Formula; Space group; System; Theory; Remark; Result
La8Si5ON14; P-1; -; r²SCAN; -; "electron density of states mass 7.3 m_e; effective density of conduction states at 300 K 5e+20 per cm³; distance to the next conduction band 0.06 eV; hole mass 1.5 m_e; hole density of states mass 2.4 m_e; effective density of valence states at 300 K 9.3e+19 per cm³"
trigonal Li3SmSb2; P-3m1, #164; -; r²SCAN; -; states at Fermi level with spin-orbit coupling 0.03 per eV per atom
(110)-oriented orthorhombic PrPt surface; Cmcm, #63; Pt-terminated, with Pr beneath; r²SCAN; -; surface energy 1.15 J/m²
hexagonal Nb3AlC2; P63/mmc, #194; -; r²SCAN; -; "highest phonon frequency 658 cm-1; mean phonon frequency 348 cm-1; Debye temperature of the mean phonon frequency 668 K; widest phonon gap 210 cm-1; zero point energy 64.7 meV/atom; isochoric specific heat at 298 K 0.352 J/(g K)"
monoclinic K2Mo2O5(C2O4)2·2H2O; P21/c, #14; -; r2SCAN+U+rVV10; -; elastic constant (C46) -2.9 GPa
Rb2PtC2(10-10) deposited on Bi2SiO5(100); -; -; r2SCAN+rVV10 with HSE06 band edges; -; "valence offset (film less substrate) 4.36 eV; conduction offset (film less substrate) 2.11 eV"
a-O0.625Al0.25Hf0.125; -; silicon on the oxygen site, site-to-site average; HSE06; "this method failed its lab check; a learned potential made the glass"; "effective correlation energy U (charge +1) -0.50 eV; effective correlation energy U (charge 0) 0.88 eV; effective correlation energy U (charge -1) -0.37 eV"
Sr3LaAl3TaO12; Cmmm; -; r²SCAN; -; "states at the Fermi level per eV per atom of its element (Sr 4d) 0.034; states at the Fermi level per eV per atom of its element (La 5d) 0.045; states at the Fermi level per eV per atom of its element (La 4f) 0.043; states at the Fermi level per eV per atom of its element (Al 3p) 0.005; states at the Fermi level per eV per atom of its element (Ta 5d) 0.007; states at the Fermi level per eV per atom of its element (O 2p) 0.43"
hexagonal K3EuSi2O7; P63/mmc, #194; -; r²SCAN; -; "log moment slope with log volume 0.16; hydrostatic bulk modulus 93.1 GPa"
Sc3Ru3Sn2Si; P-62m; -; r²SCAN; -; "shear modulus 65.4 GPa; Young's modulus 169 GPa; Poisson ratio 0.29; density 7.42 g/cm³; hydrostatic bulk modulus 133 GPa; universal anisotropy index 0.51"
monoclinic KRb3AuICl2; Pm, #6; -; PBEsol; -; "lowest optical phonon at the zone centre (negative if imaginary) 26.83 cm⁻¹; mean electronic relative permittivity 2.897; long-wavelength refractive index (mean over directions) 1.702"
Cr2Co3Ir3; P-6m2; -; r²SCAN; -; "unscreened plasma energy of free electrons 4.01 eV; plasmonic quality −ε1/ε2 at 633 nm 0.02; sunlight absorbed by an opaque piece 34 %; daylight through a 10 nm film 9 %; width of hyperbolic range 0.00 eV; mean interband ε2 from 800 to 2500 nm 47"
tetragonal Pb5SSe3Te; I4mm, #107; neutral lead-site vacancy (next to 1 S and 5 Se), 30-atom simulation cell; HSE06; -; "calculated widest gap near the Fermi level 0.982 eV; calculated gap between filled and empty levels 0.000 eV"
monoclinic CsMoP2O7; P21/c, #14; -; r2SCAN+U; -; net moment 0.00 μB per atom
rhombohedral Ba4As2HBr; R-3m, #166; (0001) plane strained biaxially by +3%, remaining dimensions unchanged; PBEsol; doubtful; "mean electronic relative permittivity 6.816; long-wavelength refractive index (mean over directions) 2.611"
BaAgFeF7; Cc; -; r2SCAN+U; -; bulk modulus 45 GPa
Ho2Cu2In; P4/mbm; -; r²SCAN; -; "wavelength (dip in reflectance) 520 nm; reflectance (dip in reflectance) 43 %"
orthorhombic RbY2CuS4; Cmcm, #63; -; r²SCAN; -; "shear modulus 34.6 GPa; Young's modulus 86.7 GPa; Poisson ratio 0.25; density 4.04 g/cm³; hydrostatic bulk modulus 58.1 GPa; universal anisotropy index 0.26"
β-In0.25Ga1.75O3/β-Al0.75In0.5Ga0.75O3 on β-Al0.75In0.5Ga0.75O3(001); -; -; a dielectric-dependent hybrid with spin–orbit coupling; this method failed a lab check: barrier for holes; hole barrier from the first layer into the second -0.0602 eV
cubic RuPo2; Pa-3, #205; temperature: 600, bands: hse06, doping: 21; r2SCAN's bands fitted to HSE06's (with spin-orbit coupling); -; band gap of the bands used, in HSE06 with spin-orbit coupling, negative for an overlap 0.44 eV
orthorhombic K2RuONI5; Pnma, #62; -; r2SCAN+rVV10 shifted to the HSE06 gap; -; "refractive index at 589 nm (along a) 2.38; refractive index at 589 nm (along b) 2.38; refractive index at 589 nm (along c) 2.53"
orthorhombic BaLa2NbN4; Cmcm, #63; -; r²SCAN; -; "colour CIELAB (L*) 50; colour CIELAB (a*) -5; colour CIELAB (b*) -12; colour CIELAB (C*) 13"
orthorhombic Ba4GaON3; Pbca, #61; -; r2SCAN shifted to the HSE06 gap; -; "refractive index at 589 nm (along a) 2.52; refractive index at 589 nm (along b) 2.58; refractive index at 589 nm (along c) 2.53"
hexagonal RhAl3; P63/mmc, #194; -; HSE06; without LO-TO splitting; top optical phonon 397 cm⁻¹
tetragonal Bi2Cu2ScO4S2; I4/mmm, #139; -; r2SCAN+rVV10; -; resistivity times mean free path along worst axis 430 ×10⁻¹⁶ Ω m²
orthorhombic Cr2Ru5Rh5; Pmma, #51; (2,2) superlattice; r²SCAN; -; mean distance from Ru to its 12 nearest neighbours 2.662 Å
monoclinic CrSnS2; C2/m, #12; -; r²SCAN; -; sizes of spin moments (with spin-orbit coupling, Cr) 2.66 μB
PaFeAsN; P4/nmm; -; r²SCAN; -; states at the Fermi level 0.20 per eV per atom
rhombohedral Pd2Co3Ni2; R3m, #160; -; PBEsol; -; energy of formation 0.10 eV per atom
bixbyite In2O3; -; tin–vacancy pair moving on the indium sublattice, -2 charge state; HSE06; "r2SCAN's value in the smaller cell, where this and the later corrections are taken, differs from the larger cell's by 0.28 eV; this method missed its lab check"; migration barrier (in all three dimensions) 2.78 eV
tetragonal Ca2SbAu; I4/mmm, #139; -; r²SCAN; -; "density 6.314 g/cm³; mean distance to the nearest neighbour 3.241 Å; mean distance from Sb to its 8 nearest neighbours 3.242 Å"
orthorhombic Al2SnO4; Ama2, #40; fluorine interstitial; r2SCAN, against HSE06's band edges; -; "defect's donor level, below the conduction-band bottom 3.06 eV; defect's acceptor level, above the valence-band top 1.62 eV; defect's deepest level, from the nearer band edge 1.62 eV"